First-principles data

When Mg2HgZn2Se5 (No. 160) is calculated with r²SCAN+SOC, the cell volume (hexagonal axes) is 761.3 Å³ and the number of formula units Z is 3.
We ran DFT-r2SCAN on Rb2Sc(IO3)6 (No. 148) and found that its unit cell volume (hexagonal axes) is 1336 Å³ and its number of formula units Z is 3.
We ran r²SCAN+U on Na2Mn3F12 (No. 3) and found that its volume of the unit cell (Z = 1) is 220.8 Å³.
We ran DFT-r2SCAN on Tl2CdCl4 (I4/mmm) and found that its unit cell volume (14 atoms) is 424.9 Å³.
We ran PBEsol+D3(BJ) on MgGeAsP (No. 24) and found that its unit cell volume (Z = 4) is 362.5 Å³ and its volume per atom is 22.66 Å³.
We ran r²SCAN+rVV10 on NaPt2Se3 (No. 164) and found that its cell volume V (12 atoms) is 266.2 Å³.
When SiGe2N4 (I-42d) is calculated with DFT-PBEsol, the volume of the unit cell is 299.6 Å³, the number of formula units Z is 4 and the volume per atom is 10.70 Å³.
We ran DFT-r2SCAN on orthorhombic barium bromide (No. 62) and found that its volume of the conventional unit cell (12 atoms) is 414.8 Å³ and its volume per atom is 34.57 Å³.
We ran DFT-r2SCAN on Mg3In2B2 (P-6m2) and found that its cell volume V (7 atoms) is 117.7 Å³.
We ran RPBE on hexagonal close-packed ruthenium metal and found that its unit cell volume (2 atoms) is 27.93 Å³.
When willemite-II silicon nitride is calculated with PW91, the unit cell volume is 275.7 Å³, the number of formula units Z is 4 and the volume per atom is 9.847 Å³.
We ran DFT-PBE on KLaCr2O6 (P4/mmm) and found that its unit cell volume (Z = 1) is 114.0 Å³ and its volume per atom is 11.40 Å³.
When Zn3In2O6 (No. 160) is calculated with r²SCAN0, the unit-cell volume (hexagonal axes, Z = 3) is 412.0 Å³.
When Ge7Si2C3 (No. 8) is calculated with DFT-r2SCAN, the unit cell volume is 395.7 Å³ and the number of formula units Z is 2.
When HfTi4MoSi4 (P4/m) is calculated with BEEF-vdW, the conventional cell volume (Z = 1) is 154.2 Å³.
We ran r²SCAN+U on VIBr (No. 74) and found that its cell volume is 727.0 Å³, its number of atoms in the cell is 24 and its volume per atom is 30.29 Å³.